Ru2B in P63/mmc, (10-10) surface | r2SCAN | surface formation energy: 2.86 J/m2